First-principles data

crystal; space group; system; method; result
tokyoite (Ba2MnV2O8(OH)); -; (10-1)-oriented surface, terminated by 2 O (out of BaO2) over Ba (out of BaO2) and 2 V; r²SCAN+U; moment within spheres of topmost atoms (Mn) 3.33 μB
Na4FeO4; P-1; (1-12) surface, ending in O (out of Na4O4) over Na (out of Na2FeO2), NaFeO2 (out of Na2FeO2), Na4O3 (out of Na4O4) and Na2FeO2; r²SCAN+U; moment within spheres of topmost atoms (Fe) 3.03 μB